Computed values

We ran PBEsol+U on cubic Sr<sub>2</sub>ZrTaO<sub>6</sub> in Fm-3m and found that its unit-cell volume is 542.5 Å³ and its number of formula units Z is 4.

When cubic K3Sb in Fm-3m is calculated with DFT (PBEsol), the volume of the conventional unit cell is 592.4 Å³ and the number of atoms in the cell is 16.

When tetragonal CaCu<sub>2</sub>In in P4/mmm is calculated with GAM, the volume of the conventional unit cell is 82.06 Å³ and the number of atoms in the cell is 4.

When Be2Zn2STe3 in Pmm2 is calculated with BLYP+D4, the cell volume V is 183.5 Å³ and the number of formula units Z is 1.

When trigonal Hf<sub>2</sub>TaC<sub>3</sub> in P-3m1 is calculated with MS2, the unit cell volume is 70.72 Å³, the number of atoms in the cell is 6 and the volume per atom is 11.79 Å³.

When monoclinic Cu<sub>3</sub>Au<sub>5</sub>In in Cm is calculated with DFT (PBEsol), the cell volume V is 280.6 Å³ and the number of atoms in the cell is 18.

We ran DFT (PBEsol) on orthorhombic W<sub>2</sub>Mo in Fmmm and found that its unit cell volume is 187.2 Å³ and its number of atoms in the cell is 12.

When cubic Be<sub>5</sub>Pd in F-43m is calculated with hybrid DFT (HSE06), the volume of the unit cell (24 atoms) is 211.8 Å³ and the volume per atom is 8.823 Å³.

We ran MACE-MPA-0 (machine-learned potential) on trigonal Te in P3<sub>2</sub>21 (remark: doubtful: it relaxed to a cell whose proportions differ from the given one's by over 8%) and found that its conventional cell volume is 97.85 Å³ and its number of atoms in the cell is 3.

When orthorhombic Zr<sub>3</sub>MoZn<sub>2</sub> in Cmmm is calculated with DFT (r2SCAN), the unit cell volume (Z = 2) is 222.4 Å³.

We ran SevenNet-0 (machine-learned potential) on hexagonal Nb<sub>3</sub>ZrN<sub>4</sub> in P-6m2 and found that its cell volume V (8 atoms) is 89.68 Å³.

We ran SevenNet-l3i5 (machine-learned potential) on tetragonal TaS<sub>2</sub> in P4<sub>2</sub>/mnm and found that its unit-cell volume is 121.0 Å³ and its number of atoms in the cell is 6.